DFT results

Q: What does r²SCAN shifted to the HSE06 gap give for the thallium mercury gallium fluoride TlHgGaF6 (P312)?
A: The refractive index perpendicular to the c axis at 589 nm is 1.65 and the nc(589 nm) is 1.63.

Q: What does r²SCAN+rVV10 shifted to the HSE06 gap give for Cd2SbP2I (C2/c)?
A: The refractive index along the b axis at 589 nm is 3.49, the index of refraction for a-polarized light (589 nm) is 3.49 and the refractive index at 589 nm normal to the ab plane is 3.61.

Q: What does r²SCAN+rVV10 shifted to the HSE06 gap give for CsCu2AtCl2 (P21/m)?
A: The refractive index at 38° from [001] at a wavelength of 589 nm is 2.02, the refractive index along the b axis at 589 nm is 2.06 and the refractive index for 589 nm light polarised at an angle of 17° to the a-axis is 2.16.

Q: What does r²SCAN shifted to the HSE06 gap give for CsReOF6 (P21/c)?
A: The refractive index for 589 nm light polarised at an angle of 44° to the a-axis is 1.62, the refractive index along the b axis at 589 nm is 1.62 and the refractive index at 42° from [001] at a wavelength of 589 nm is 1.77.

Q: What does r²SCAN+rVV10 shifted to the HSE06 gap give for C6H18N16O6 (P-1)?
A: The index of refraction at 589 nm along a principal axis tilted 36° from b is 1.50, the refractive index at 30° from [001] at a wavelength of 589 nm is 1.90 and the refractive index for 589 nm light polarised at an angle of 46° to the a-axis is 2.28.

Q: What does r²SCAN+U shifted to the HSE06 gap give for LaMnSbO6 (P312)?
A: The refractive index perpendicular to the c axis at 589 nm is 2.14 and the nc(589 nm) is 2.06.

Task: estimate the r²SCAN shifted to the HSE06 gap result for CaSiN2 (Cmce).
Answer: index of refraction for a-polarized light (589 nm) 2.13, refractive index along the b axis at 589 nm 2.13 and nc(589 nm) 2.15

Q: What does r²SCAN shifted to the HSE06 gap give for AgInCr2O8·2H2O (P-1)?
A: The refractive index at 36° from [001] at a wavelength of 589 nm is 2.13, the refractive index for 589 nm light polarised at an angle of 33° to the a-axis is 2.16 and the index of refraction at 589 nm along a principal axis tilted 52° from b is 2.27.

Q: What does r²SCAN+U+rVV10 shifted to the HSE06 gap give for the cadmium manganese indium chloride CdMnIn2Cl6 (R-3)?
A: The refractive index perpendicular to the c axis at 589 nm is 2.11 and the nc(589 nm) is 2.09.

Q: What does r²SCAN+rVV10 shifted to the HSE06 gap give for TlPbGaS3 (Cmcm)?
A: The index of refraction for a-polarized light (589 nm) is 3.20, the refractive index along the b axis at 589 nm is 3.14 and the nc(589 nm) is 3.44.

Task: estimate the r²SCAN shifted to the HSE06 gap result for the lithium promethium thulium selenide Li3Pm2TmSe6 (C2/m).
Answer: refractive index at 589 nm normal to the ab plane 2.56, index of refraction for a-polarized light (589 nm) 2.72 and refractive index along the b axis at 589 nm 2.72

Q: What does r²SCAN+rVV10 shifted to the HSE06 gap give for the gold gallium telluride AuGa5Te8 (P-42m)?
A: The refractive index perpendicular to the c axis at 589 nm is 3.43 and the nc(589 nm) is 3.96.

Measurements on Si (Fd-3m) find a refractive index of 3.5 (at 1300 nm).
Q: What does r²SCAN shifted to the HSE06 gap give for Si (C2/m)?
A: The refractive index for 589 nm light polarised at an angle of 38° to the a-axis is 3.77, the refractive index along the b axis at 589 nm is 3.79 and the refractive index at 45° from [001] at a wavelength of 589 nm is 4.01.

Task: estimate the r²SCAN+U+rVV10 shifted to the HSE06 gap result for the iron hafnium chloride FeHfCl6 (C2/c).
Answer: refractive index at 13° from [001] at a wavelength of 589 nm 1.92, refractive index for 589 nm light polarised at an angle of 14° to the a-axis 1.96 and refractive index along the b axis at 589 nm 1.96

Task: estimate the r²SCAN shifted to the HSE06 gap + spin-orbit coupling result for TlPb2LaBr8 (P2/m).
Answer: refractive index at 22° from [001] at a wavelength of 589 nm 2.16, refractive index for 589 nm light polarised at an angle of 23° to the a-axis 2.19 and refractive index along the b axis at 589 nm 2.22

Task: estimate the r²SCAN+rVV10 shifted to the HSE06 gap result for Tl5Br2F3 (C2/m).
Answer: refractive index for 589 nm light polarised at an angle of 22° to the a-axis 2.33, refractive index at 31° from [001] at a wavelength of 589 nm 2.35 and refractive index along the b axis at 589 nm 2.38